First-principles data

Calculations on the (71-2) surface of Sr2Y4Cu2Fe2O13 (C2/c) with r²SCAN+U yield a surface formation energy of 1.10 J m⁻². Calculations on the Ho3Co2Ge3(100) surface (No. 63) (Ho3Co2Ge3 termination above Ho3Co2Ge3) with r²SCAN yield a surface formation energy of 1.71 J m⁻². With r²SCAN, we obtain for the LuSnSbO6(10-11) surface (No. 149) a surface formation energy of 1.25 J m⁻². Calculations on the Cr2Mn3H5(01-12) surface (No. 164) with r²SCAN yield a surface formation energy of 1.21 J m⁻². Calculations on the SrMg7Cd24Te32(100) surface (No. 42) with r²SCAN yield a surface formation energy of 0.29 J m⁻². Calculations on the (110) surface of AgZn2AlTe4 (I-42m) with r²SCAN yield a surface formation energy of 0.32 J m⁻². With r²SCAN, we obtain for the BaPt5(10-11) surface (No. 191) (a half layer of Pt termination above Pt and BaPt2) a surface formation energy of 1.63 J m⁻². Calculations on the D022 niobium trialuminide(101) surface with r²SCAN yield a surface formation energy of 2.10 J m⁻². With HSE, we obtain for the La6BiSe5(010) surface (No. 12) (film 13.0 angstroms in thickness) (remark: doubtful: it includes the strain energy of another functional's geometry) a surface formation energy of 0.84 J m⁻². With r²SCAN, we obtain for the Mg11InSe8S4(01-1) surface (No. 1) (remark: may be polar) a surface formation energy of 0.67 J m⁻². As measured, Se (P3121) has a mean surface energy of 0.291 J/m² (sessile drop). With GGA-PBEsol, we obtain for the selenium(111) surface (No. 221) (film 6.4 angstroms in thickness) a surface formation energy of 0.79 J m⁻². Calculations on the skutterudite nickel triphosphide(100) surface (NSP calculation) with r²SCAN yield a surface formation energy of 0.88 J m⁻². With r²SCAN+rVV10, we obtain for the C12H12BN8Tl(-111) surface (No. 2) (N (out of C2N2H) termination above H (out of C2H), CH (out of CH2), C, H, H (out of CH2), 2 H, 2 C (out of C2H), C2NH (out of C2N2H) and N) a surface formation energy of 0.18 J m⁻². Calculations on the BaZn13(110) surface (No. 226) (a half layer of BaZn termination above Zn) with r²SCAN yield a surface formation energy of 1.08 J m⁻². With r²SCAN, we obtain for the Gd3GaO6(110) surface (No. 36) (O termination above Gd, O and Ga) a surface formation energy of 1.06 J m⁻². With SOGGA, we obtain for the ordered Hf0.25Zr0.5Ti0.25N(010) surface (No. 12) (film 7.9 angstroms in thickness) (remark: doubtful: it includes the strain energy of another functional's geometry) a surface formation energy of 3.04 J m⁻². With r²SCAN, we obtain for the (110) surface of EuYBiAuO6 (P-1) a surface formation energy of 0.63 J m⁻². With LDA (VWN), we obtain for the CoFe(110) surface (No. 221) (film 9.9 angstroms in thickness) (remark: doubtful: it includes the strain energy of another functional's geometry) a surface formation energy of 2.82 J m⁻². Calculations on the RbW2O5(001) surface (No. 62) with r²SCAN yield a surface formation energy of 0.32 J m⁻². Calculations on the IrCuGa3(02-21) surface (No. 156) with r²SCAN yield a surface formation energy of 1.16 J m⁻². Calculations on the ordered Ba0.2Sr0.8O(010) surface (No. 12) (film 7.3 angstroms in thickness) with GGA-PBEsol yield a surface formation energy of 1.03 J m⁻². With r²SCAN, we obtain for the C54-titanium disilicide(111) surface a surface formation energy of 1.62 J m⁻². With r²SCAN, we obtain for the Ba2Cu2IrO6(10-11) surface (No. 166) (Cu termination above BaO3) a surface formation energy of 0.78 J m⁻². With r²SCAN, we obtain for the Ta2NbW5Os(401) surface (No. 12) a surface formation energy of 3.16 J m⁻².